Computed values

1. Sc4Se3S2 (C2/m): DFT (r2SCAN) L* 44, CIELAB a* (+ red, − green) 0.00, yellowness (b*) -20, CIELAB chroma C* 20
2. Sc2PtSi2 (Immm): DFT (r2SCAN) density of states at the Fermi level with spin-orbit coupling 0.61 per eV per atom, cohesive energy with SOC 5.53 eV atom⁻¹